When Cu1 Ga1 Se4 Si1 [#82] (temperature: 300, mass of: Cu, mass: 200.0) is calculated with Boltzmann equation in r²SCAN, with Cu's mass set to 200, the relative coherence contribution to the lattice thermal conductivity at room temperature (BTE, r2SCAN, one element's mass changed) is 1.84 %, the 4-phonon to total scattering rate ratio τ_4ph⁻¹/τ_tot⁻¹ for heat-carrying modes with one element's mass rescaled (phonon BTE, r2SCAN, 300 K) is 10.2 %, the phonon mean free path at 50% cumulative lattice thermal conductivity at room temperature (BTE, r2SCAN, one element's mass changed) is 200.1 nm, the a-axis lattice thermal conductivity κ_lat at room temperature with mass substitution on one element (r2SCAN, phonon BTE) is 3.71 W m-1 K-1, the b-axis lattice thermal conductivity at room temperature (BTE, r2SCAN) with the atomic mass of one element changed is 3.71 W m-1 K-1 and the c-axis lattice thermal conductivity at room temperature from the Boltzmann transport equation in r2SCAN with the atomic mass of one element altered is 4.38 W m-1 K-1.
When CuAu-ordered In0.5Al0.5As [#115] (temperature: 300, mass of: In, mass: 27.0) is calculated with Boltzmann equation in r²SCAN, with In's mass set to 27, the relative coherence contribution to the lattice thermal conductivity at room temperature (BTE, r2SCAN, one element's mass changed) is 0.07 %, the 4-phonon to total scattering rate ratio τ_4ph⁻¹/τ_tot⁻¹ for heat-carrying modes with one element's mass rescaled (phonon BTE, r2SCAN, 300 K) is 16.6 %, the phonon mean free path at 50% cumulative lattice thermal conductivity at room temperature (BTE, r2SCAN, one element's mass changed) is 289.6 nm, the a-axis lattice thermal conductivity κ_lat at room temperature with mass substitution on one element (r2SCAN, phonon BTE) is 49.26 W m-1 K-1, the b-axis lattice thermal conductivity at room temperature (BTE, r2SCAN) with the atomic mass of one element changed is 49.26 W m-1 K-1 and the c-axis lattice thermal conductivity at room temperature from the Boltzmann transport equation in r2SCAN with the atomic mass of one element altered is 43.98 W m-1 K-1.
We ran Boltzmann equation in r²SCAN+rVV10, with Ir's mass set to 114.8 on Ir1 Se3 Si1 [#162] (temperature: 300, mass of: Ir, mass: 114.8) and found that its relative coherence contribution to the lattice thermal conductivity at room temperature (BTE, r2SCAN, one element's mass changed) is 0.46 %, its 4-phonon to total scattering rate ratio τ_4ph⁻¹/τ_tot⁻¹ for heat-carrying modes with one element's mass rescaled (phonon BTE, r2SCAN, 300 K) is 2.9 %, its phonon mean free path at 50% cumulative lattice thermal conductivity at room temperature (BTE, r2SCAN, one element's mass changed) is 139.6 nm, its a-axis lattice thermal conductivity κ_lat at room temperature with mass substitution on one element (r2SCAN, phonon BTE) is 32.81 W m-1 K-1, its b-axis lattice thermal conductivity at room temperature (BTE, r2SCAN) with the atomic mass of one element changed is 32.81 W m-1 K-1 and its c-axis lattice thermal conductivity at room temperature from the Boltzmann transport equation in r2SCAN with the atomic mass of one element altered is 1.67 W m-1 K-1.
We ran Boltzmann equation in r²SCAN, with Al's mass set to 45 on Al2 O7 Si2 [#15] (temperature: 300, mass of: Al, mass: 45.0) and found that its relative coherence contribution to the lattice thermal conductivity at room temperature (BTE, r2SCAN, one element's mass changed) is 2.27 %, its 4-phonon to total scattering rate ratio τ_4ph⁻¹/τ_tot⁻¹ for heat-carrying modes with one element's mass rescaled (phonon BTE, r2SCAN, 300 K) is 8.0 %, its phonon mean free path at 50% cumulative lattice thermal conductivity at room temperature (BTE, r2SCAN, one element's mass changed) is 136.8 nm, its a-axis lattice thermal conductivity κ_lat at room temperature with mass substitution on one element (r2SCAN, phonon BTE) is 18.82 W m-1 K-1, its b-axis lattice thermal conductivity at room temperature (BTE, r2SCAN) with the atomic mass of one element changed is 19.14 W m-1 K-1 and its c-axis lattice thermal conductivity at room temperature from the Boltzmann transport equation in r2SCAN with the atomic mass of one element altered is 20.55 W m-1 K-1.
When Hf3 O12 Sr4 Ti1 [#2] (temperature: 300, grain: 20, mass of: Ti, mass: 178.5) is calculated with Boltzmann equation in r²SCAN, with Ti's mass set to 178.5, the relative coherence contribution to the lattice thermal conductivity at room temperature (BTE, r2SCAN, one element's mass changed) is 27.43 %, the 4-phonon to total scattering rate ratio τ_4ph⁻¹/τ_tot⁻¹ for heat-carrying modes with one element's mass rescaled (phonon BTE, r2SCAN, 300 K) is 16.3 %, the phonon mean free path at 50% cumulative lattice thermal conductivity at room temperature (BTE, r2SCAN, one element's mass changed) is 3.6 nm, the a-axis lattice thermal conductivity κ_lat at room temperature with mass substitution on one element (r2SCAN, phonon BTE) is 2.69 W m-1 K-1, the b-axis lattice thermal conductivity at room temperature (BTE, r2SCAN) with the atomic mass of one element changed is 2.84 W m-1 K-1 and the c-axis lattice thermal conductivity at room temperature from the Boltzmann transport equation in r2SCAN with the atomic mass of one element altered is 2.69 W m-1 K-1.
We ran Boltzmann equation in r²SCAN, with K's mass set to 7 on KBO2 [R-3c] (temperature: 300, mass of: K, mass: 7.0) and found that its relative coherence contribution to the lattice thermal conductivity at room temperature (BTE, r2SCAN, one element's mass changed) is 25.51 %, its 4-phonon to total scattering rate ratio τ_4ph⁻¹/τ_tot⁻¹ for heat-carrying modes with one element's mass rescaled (phonon BTE, r2SCAN, 300 K) is 34.1 %, its phonon mean free path at 50% cumulative lattice thermal conductivity at room temperature (BTE, r2SCAN, one element's mass changed) is 11.4 nm, its a-axis lattice thermal conductivity κ_lat at room temperature with mass substitution on one element (r2SCAN, phonon BTE) is 1.53 W m-1 K-1, its b-axis lattice thermal conductivity at room temperature (BTE, r2SCAN) with the atomic mass of one element changed is 1.53 W m-1 K-1 and its c-axis lattice thermal conductivity at room temperature from the Boltzmann transport equation in r2SCAN with the atomic mass of one element altered is 1.21 W m-1 K-1.
We ran Boltzmann equation in r²SCAN, with Mg's mass set to 65.4 on MgZn3O4 [P-43m] (temperature: 300, mass of: Mg, mass: 65.4) and found that its relative coherence contribution to the lattice thermal conductivity at room temperature (BTE, r2SCAN, one element's mass changed) is 1.36 %, its 4-phonon to total scattering rate ratio τ_4ph⁻¹/τ_tot⁻¹ for heat-carrying modes with one element's mass rescaled (phonon BTE, r2SCAN, 300 K) is 10.2 %, its phonon mean free path at 50% cumulative lattice thermal conductivity at room temperature (BTE, r2SCAN, one element's mass changed) is 120.5 nm, its a-axis lattice thermal conductivity κ_lat at room temperature with mass substitution on one element (r2SCAN, phonon BTE) is 47.69 W m-1 K-1, its b-axis lattice thermal conductivity at room temperature (BTE, r2SCAN) with the atomic mass of one element changed is 47.69 W m-1 K-1 and its c-axis lattice thermal conductivity at room temperature from the Boltzmann transport equation in r2SCAN with the atomic mass of one element altered is 47.69 W m-1 K-1.